Simulation summary

- Ba2CuAuN in P4/mmm: r2SCAN+rVV10 absorption cross section per unit volume of a small sphere in water from 400 to 700 nm 23 μm²/μm³, absorption cross section per unit volume of a small sphere in water from 700 to 1350 nm 15 μm²/μm³
- BaMg3Au2 in P6/mmm: r2SCAN meta-GGA absorption cross section per unit volume of a small sphere in water from 400 to 700 nm 25 μm²/μm³, absorption cross section per unit volume of a small sphere in water from 700 to 1350 nm 3.2 μm²/μm³
- Sc6Ni2Rh in Immm: r2SCAN meta-GGA absorption cross section per unit volume of a small sphere in water from 400 to 700 nm 16 μm²/μm³, absorption cross section per unit volume of a small sphere in water from 700 to 1350 nm 4.8 μm²/μm³
- Pu2RuPb in P4/mmm: r2SCAN meta-GGA absorption cross section per unit volume of a small sphere in water from 400 to 700 nm 12 μm²/μm³, absorption cross section per unit volume of a small sphere in water from 700 to 1350 nm 4.1 μm²/μm³
- Y2Rh2Sn in C2/c: r2SCAN meta-GGA absorption cross section per unit volume of a small sphere in water from 400 to 700 nm 16 μm²/μm³, absorption cross section per unit volume of a small sphere in water from 700 to 1350 nm 5.7 μm²/μm³
- NbVB3 in Cmcm: r2SCAN meta-GGA absorption cross section per unit volume of a small sphere in water from 400 to 700 nm 15 μm²/μm³, absorption cross section per unit volume of a small sphere in water from 700 to 1350 nm 4.6 μm²/μm³